Crystal	Space group	Method	Average electron effective mass [m_0]
Ga3Li3O8Pd	R-3m, no. 166	r²SCAN	0.93
C2I4S2	P2_1/c, no. 14	r2SCAN+D3(BJ)	0.80